Within r2SCAN and r2SCAN+rVV10, NaGaCl4 in P212121 is found to have a refractive indices for light polarised (along a) of 1.646, a refractive indices for light polarised (along b) of 1.640 and a refractive indices for light polarised (along c) of 1.635.
Within r²SCAN, ScTiTaO6 in P42nm is found to have a refractive indices for light polarised (across c) of 2.303 and a refractive indices for light polarised (along c) of 2.434.
Within r2SCAN and r2SCAN+rVV10, W7MoSe16 in P-6m2 is found to have a refractive indices for light polarised (across c) of 3.822 and a refractive indices for light polarised (along c) of 2.524.
Tl3SbS3 in R3m was studied in r2SCAN and r2SCAN+rVV10, where its refractive indices for light polarised (across c) equals 3.090 and its refractive indices for light polarised (along c) equals 2.860.
Mg2HgCdSe4 in I-42m was studied in r²SCAN, where its refractive indices for light polarised (across c) equals 2.431 and its refractive indices for light polarised (along c) equals 2.392.
SrCaMgAsP in Cmc21, #36 was studied in r²SCAN, where its refractive indices for light polarised (along a) equals 2.712, its refractive indices for light polarised (along b) equals 2.686 and its refractive indices for light polarised (along c) equals 2.728.
Within r²SCAN, NaB3H8 in Pmn21, #31 is found to have a refractive indices for light polarised (along a) of 1.683, a refractive indices for light polarised (along b) of 1.651 and a refractive indices for light polarised (along c) of 1.614.